PET-OMat-S (machine-learned potential) predicts that Ir (space group P6_3/mmc) has a unit cell volume of 58.20 Å³ and a number of atoms in the cell of 4. DFT (PBEsol) predicts that CoNi3B2 (space group Fmm2) has a cell volume V of 202.6 Å³ and a number of formula units Z of 4. PET-OMat-S (machine-learned potential) predicts that BaCaZn2Cd2 (space group P-3m1) has a cell volume of 168.3 Å³ and a number of formula units Z of 1. hybrid DFT (HSE06) predicts that Ni6InSb (space group P-6m2) has a unit cell volume of 99.78 Å³ and a number of atoms in the cell of 8. DFT (r2SCAN) gives MgAu5 (space group P-62m) a unit-cell volume of 104.6 Å³ and a number of atoms in the cell of 6. MACE-MPA-0+D3(BJ) (machine-learned potential) predicts that HfGeO4 (space group P-4m2) has a volume of the unit cell of 63.26 Å³, a number of formula units Z of 1 and a volume per atom of 10.54 Å³. r2SCAN+rVV10 predicts that ordered K0.5Na0.5S2 (space group I-42d) has a cell volume of 1183 Å³ and a number of atoms in the cell of 48. DFT (PBE) predicts that AgI2 (space group P-6m2) has a unit cell volume of 221.8 Å³ and a number of formula units Z of 2. DFT (PBEsol) gives Sc5SeS4 (space group R-3m) a unit cell volume (hexagonal axes) of 526.5 Å³ and a number of formula units Z of 3. DFT (r2SCAN) predicts that Mg2CoPd5B2 (space group P4/mbm) has a cell volume V (Z = 2) of 266.4 Å³. DFT (PBEsol) gives Sr2PdO3 (space group Immm) a unit cell volume of 177.2 Å³ and a number of atoms in the cell of 12. DFT (PBEsol) predicts that SrCuBi (space group P-6m2) has a unit-cell volume of 81.60 Å³ and a number of atoms in the cell of 3. PET-OMAD-S+D3(BJ) (machine-learned potential) predicts that monoclinic InSe (space group C2/m) (remark: doubtful: it relaxed to a cell whose proportions differ from the given one's by over 8%) has a volume of the conventional unit cell of 190.1 Å³ and a number of formula units Z of 4. SevenNet-0 (machine-learned potential) gives Bi4Ta2O11 (space group P-1) a unit cell volume (Z = 2) of 507.7 Å³ and a volume per atom of 14.93 Å³. DFT (r2SCAN) gives titanite-type CaAlTaO5 a cell volume (Z = 4) of 403.0 Å³ and a volume per atom of 12.59 Å³. DFT (LDA) gives Bi (space group C2/m) a volume of the unit cell of 127.3 Å³ and a number of atoms in the cell of 4.